First-principles data

crystal; symmetry; case; method; electronic density of states near the Fermi level (within about 0.2 eV) [states/eV per atom]; spin polarisation of the electronic states near the Fermi level [%]; max. atomic spin moment ms [Bohr magnetons]
Co1 W1; R-3m; (11-20) facet, 8.0 Å thick; DFT (LDA); 1.320; -7.54; 0.707